DFT results

crystal  symmetry  case  theory  remark  result
Ba3FeTa2O9 (barium iron tantalum oxide)  P-3m1  biaxial ε∥ = -3%, (0001) plane  r²SCAN  -  net moment 0.27 μB/atom
YRhB4 (yttrium rhodium boride)  Pbam  (010) surface, 2 B termination above Y  r²SCAN  -  surface energy 2.85 J/m2
Rb2GdYTe4 (rubidium gadolinium yttrium telluride)  P-3m1  -  r2SCAN+rVV10 shifted to the HSE06 gap  -  refractive index at long wavelengths 2.47; electronic permittivity 6.12; refractive index at 589 nm 2.79; birefringence at long wavelengths 0.139; birefringence at 589 nm 0.288; onset of direct absorption at 1 per μm 2.49 eV
Zr3TiBi2As2  P3m1  -  PET-OMat-S (machine-learned potential)  -  shear modulus (Hill average) 49.04 GPa; Young's modulus (Hill average) 125.8 GPa; elastic constant C11 138.8 GPa; elastic constant C12 73.04 GPa; elastic constant C13 72.54 GPa; elastic constant C33 154.4 GPa
bilayer with CaFI on top of MoSTe  -  -  r2SCAN+rVV10  -  binding energy 12.6 meV/Å²; spacing 3.95 Å; interface dipole -0.0557 eV
Zr3Al4C6 (zirconium aluminum carbide)  R-3m  -  r²SCAN  -  compliances at 0 K (S11 + S12) 2.09 1/TPa; compliances at 0 K (S13) -0.43 1/TPa; compliances at 0 K (S33) 2.70 1/TPa
C4H4N2  Pna21  -  r2SCAN+rVV10 shifted to the HSE06 gap  -  onset of direct absorption at 1 per μm 4.96 eV; computed onset above band gap 0.19 eV; onset of direct absorption at 10 per μm 6.26 eV; direct absorption at 589 nm 0.00 per μm; efficiency of an ideal solar cell 0.5 μm thick by direct absorption 0.0 %
ordered MgS0.2Te0.8  I-4m2  -  GGA-PBEsol  -  bulk modulus 40 GPa
Mg2MnTaN4 (magnesium manganese tantalum nitride)  P2/m  -  r²SCAN  has imaginary modes  most imaginary phonon frequency -75 cm-1; highest phonon frequency 734 cm-1
strontium gallium tantalate (Sr2GaTaO6)  I4/m  holes  r2SCAN+SOC  -  Seebeck coefficient at 900 K (doping 1e+18 per cm³) 841 μV/K; Seebeck coefficient at 900 K (doping 1e+19 per cm³) 642 μV/K; Seebeck coefficient at 900 K (doping 1e+20 per cm³) 444 μV/K; Seebeck coefficient at 900 K (doping 1e+21 per cm³) 248 μV/K
Sc4AlN3 (scandium aluminum nitride)  P63/mmc  -  r²SCAN  -  net moment 0.00 μB/atom
WCl2F  Cmcm  -  r2SCAN+U+rVV10  -  lowest optical vibration at Γ in either order 77 cm⁻¹; spin-phonon shift at Γ 74 cm⁻¹
monolayer InSe supported on Ti3C2Cl2  -  -  r2SCAN+rVV10  -  unrelaxed work of separation 0.217 J/m²; spacing 3.42 Å; work function of the contact 4.55 eV; change of vacuum level on adding the sheet 0.0682 eV
ErMg(110) [Pm-3m]/BP(110) [F-43m] stack  -  -  r2SCAN+rVV10 with HSE06 band edges  this method failed a lab check: a barrier's change between two metals on one substrate; 4f levels left out  electron barrier 1.33 eV; hole barrier 0.62 eV
amorphous W79Ta21  -  -  r²SCAN  a learned potential made the glass  density 17.966 g/cm³; mean coordination 12.833; mean bond length 2.914 Å; formation energy 0.344 eV/atom
Mg3FeAl8Si10O36  C2  -  r2SCAN+U  -  volume 13.5 Å³/atom
Nb6GaC4 (niobium gallium carbide)  P63/mmc  -  r²SCAN  -  volume 13.2 Å³/atom
ZnCrF5 (zinc chromium fluoride)  C2/c  -  r2SCAN+DMFT at 600 K, paramagnetic  -  largest instantaneous local moment along one axis by DMFT 3.01 μB; paramagnet's largest lasting local moment along one axis by DMFT 2.93 μB; gap of the paramagnet by DMFT 3.89 eV
Ba2InIrO6 (barium indium iridium oxide)  C2/m  (100) surface, BaO (out of Ba2InIrO) termination above 2 O, BaInIr (out of Ba2InIrO) and O, from the bulk band edges  r²SCAN  -  surface electron affinity 2.96 eV
schafarzikite-type zinc antimonite  -  -  r²SCAN  -  density 5.68 g/cm³; energy above competing phases -9 meV/atom; cohesive energy 4.01 eV/atom
Mg2CdZn2Te5  I-4m2  electrons  HSE06+SOC  -  highest power factor over relaxation time (300 K) 1.5 ×10¹⁰ W/(m K² s); highest power factor over relaxation time (600 K) 4.8 ×10¹⁰ W/(m K² s); highest power factor over relaxation time (900 K) 15 ×10¹⁰ W/(m K² s)
Ba4Y2Cu5PdO14  Fmmm  -  r2SCAN+U  -  net moment 0.05 μB/atom
ordered Mg0.5Zn0.5O  I41/amd  -  HSE  -  lowest optical phonon at the zone centre (negative if imaginary) 166.1 cm⁻¹
PbIn2SnO6 (lead indium tin oxide)  R-3  -  HSE  -  volume 15.8 Å³/atom